trigonal SiO2(01-11)/cubic InP(110) stack; r2SCAN+rVV10; shortest interfacial contact distance: 1.68 Å
BaPtZn2Ge in I4mm; r2SCAN meta-GGA; Ba 5p orbital occupancy per atom: 6.0; DOS-weighted average of E − EF over occupied Ba 5p states: -13.31 eV; Pt 5d orbital occupancy per atom: 9.4; DOS-weighted average of E − EF over occupied Pt 5d states: -2.97 eV; Zn 3d orbital occupancy per atom: 10; DOS-weighted average of E − EF over occupied Zn 3d states: -7.25 eV
CdInBiTe in R3m; PET-OMat-S (machine-learned potential); V/N: 38.6 Å^3/atom
Al4N3P in P-43m; DFT-LDA; V/N: 12.4 Å^3/atom
I-42d CuGaSe2(110) on Cmcm Sr2Ta2O7(010); r2SCAN+rVV10; work of interfacial separation: 0.73 J/m2; shortest interfacial contact distance: 1.97 Å; dipole-induced potential shift at the interface: 1.26 eV
Li3NbO4 in I-42m; AM05; calculated lowest direct band-gap energy E_dir: 5.270 eV
Cu2(SeH)Se in C2/m; r2SCAN+rVV10; ε1 at 633 nm: 1.9; imaginary part of the dielectric constant at a wavelength of 633 nm: 1.8
Ti2Si3 in P63/mmc; r2SCAN+rVV10; density of states within about 0.2 eV of the Fermi energy: 0.430 states/eV per atom
Hf2FeCoIr2Al2 in P-4m2; r2SCAN meta-GGA; V/N: 14.7 Å^3/atom
Rb2HoTmSe4 in P2/m; r2SCAN+rVV10 shifted to the HSE06 gap; refractive index n for 589 nm light polarised normal to (001): 2.31; index of refraction along b at a wavelength of 589 nm: 2.45; n (E ∥ a, λ = 589 nm): 2.45
Sr3OSe2 in P-3m1, lattice parameters set to Sr3OS2 values; WC; calculated lowest direct band-gap energy E_dir: 2.373 eV
CaLaAgSeTe2 in Cmcm, lattice parameters set to SrLaAgSeTe2 values; HSE06 hybrid DFT; lowest optical phonon frequency at Γ (imaginary shown as negative): 36.31 1/cm
Ca3IrIn in Fmmm; r2SCAN meta-GGA; ε1 at 633 nm: -6.8; imaginary part of the dielectric constant at a wavelength of 633 nm: 13
CsZn4Bi2As in P4/mmm; MS0; density of states within about 0.2 eV of the Fermi energy: 0.273 states/eV per atom
La2AgIn3 in P3m1, at a pressure of 1.5 GPa; r2SCAN meta-GGA (remark: without LO-TO splitting); ω_max(Γ): 159 1/cm
InCr2F6 in C2; r2SCAN+U; Néel point: 7.8 K; T_ord (mean field): 55 K; Weiss constant θ: 50 K; magnon band width: 16 meV; spin-wave velocity along the fastest direction: 0.53 km/s
YAg2 in Imma; r2SCAN meta-GGA; lightness in the CIE L*a*b* color space: 84; CIELAB a*: 4; b* value: 12; CIELAB chroma: 13
BaBi4O6Br2 in I4/mmm; r2SCAN+rVV10; interband transition threshold: 1.76 eV; solar absorptance at zero transmittance: 80 %; T_vis of a 10 nm film: 80 %; width of the photon-energy range with hyperbolic dispersion: 0.06 eV; average interband ε₂ between 800 and 2500 nm: 0.60
Ba4Zn5Al in I4mm; r2SCAN meta-GGA; average Bader charge of Ba: 0.97 e; average Bader charge of Zn: -0.78 e; average Bader charge of Al: 0.06 e
Ba2BiGeS5 in Cmc21; HSE06 hybrid DFT; calculated bandgap energy: 0.00 eV
CuGa2AsTe2 in I-4m2; HSE06 hybrid DFT; calculated direct band gap: 0.87 eV; calculated Eg^SOC: 0.68 eV
Sc2AlGe in P21/m; r2SCAN meta-GGA; mean Sc Bader volume: 12.7 Å3; mean Al Bader volume: 23.5 Å3; mean Ge Bader volume: 31.1 Å3
Nb2MnAl3 in P63/mmc; r2SCAN meta-GGA; plasma energy ħω_p: 2.38 eV; root-mean-square Fermi velocity: 2.57 ×10⁵ m/s; product of resistivity and mean free path: 23.5 ×10⁻¹⁶ Ω m²; lowest plasma frequency ωp: 2.22 eV; largest principal value of ωp: 2.69 eV; ρ × λ (best axis): 19.3 ×10⁻¹⁶ Ω m²
CsNaPH in P3m1, at a pressure of 3 GPa; GW (G0W0 from HSE06); calculated lowest direct band-gap energy E_dir: 3.385 eV
Cu2NiGe in P-3m1; r2SCAN meta-GGA; K0: 163 GPa
Tl3NpSb3Se8 in R-3m; r2SCAN+rVV10; energy offset ΔE to the next same-spin valence band: 0.39 eV
TlLuSe2(0001) slab in R-3m, top layer a half-occupied layer of Tl, then Se; r2SCAN+rVV10; isotropic surface stress f (tensile positive): 0.3 N/m
Sr2ZnO2Br2 in C2/m; r2SCAN meta-GGA; mass density: 4.669 g/cc; mean NN distance: 2.365 Å; unit-cell parameter a: 11.49 Å; unit-cell edge length b: 4.016 Å; c-axis length: 7.863 Å; lattice angle β of the conventional cell: 122.1 degrees
CaZn2GaAl in I-4m2; r2SCAN meta-GGA; electric field gradient Vzz at Ca: 1.37 ×10²¹ V/m²; electric field gradient asymmetry η at the calcium nucleus: 0.00; Ca quadrupolar coupling constant CQ (absolute value): 1.35 MHz; highest pure quadrupole resonance frequency of calcium: 0.290 MHz; electric field gradient Vzz at Zn: -3.10 ×10²¹ V/m²; electric field gradient asymmetry η at the zinc nucleus: 0.27
TiZrVSe6 in R3; optB88-vdW; density of states within about 0.2 eV of the Fermi energy: 0.550 states/eV per atom; spin polarisation in the vicinity of the Fermi level: 77.54 %; maximum spin magnetic moment on a single atom: 1.371 Bohr magnetons
AlCrUO6 in P-31c; r2SCAN+U; DOS effective mass md* of the conduction band: 23 mₑ; conduction-band effective DOS at 300 K: 2.8e+21 per cm³; separation between the lowest conduction band and the next one of the same spin: 0.00 eV; ΔE from CBM to opposite-spin CBM: 0.09 eV; mh: 4.9 mₑ; hole density-of-states effective mass: 8.1 mₑ
Mo4InAlC2 in P-6m2; r2SCAN meta-GGA; maximum ρλ over the transport axes: 77.4 ×10⁻¹⁶ Ω m²